First-principles data

1. chalcopyrite ZnGeP2: the relaxation of a second structure type (r2SCAN) DFT band gap change on transformation to the α-NaFeO2-type structure -1.43 eV, volume change on transformation to the α-NaFeO2-type structure -17.0 %